crystal	symmetry	system	method	result
Co2P2Ta	P-3m1, trigonal	lattice fixed to that of ZrCo2P2	PBEsol+DMFT	electronic heat capacity coefficient γ 8.055 mJ/(mol K²)
Ga4Ir2Mn	R-3m, rhombohedral	-	r2SCAN	energy above hull 0.0 meV/atom; cohesive energy 4.62 eV/atom; states at Fermi level 0.25 per eV per atom; unenhanced Sommerfeld coefficient 4.13 mJ/(mol K²); density 11.25 g/cm³; formation energy with spin-orbit coupling -0.485 eV/atom
LaAlTeO6	P6322	-	a learned potential, quasi-harmonic to first order, at constant pressure, without any electrons' part, on a structure that the potential relaxed and DFT didn't	heat capacity at constant pressure at 300 K by a learned potential 159.3 J/(mol K)
Pd2AuAl	P4/mmm	-	PET-OMAD-S (machine-learned potential)	lowest optical phonon at the zone centre (negative if imaginary) 92.88 cm⁻¹; mean linear thermal expansion coefficient at 300 K 12.83 10⁻⁶/K; mean Grüneisen parameter at 300 K 2.458; heat capacity at constant pressure at 300 K 96.48 J/(mol K); entropy at 298.15 K 141.80 J/(mol K)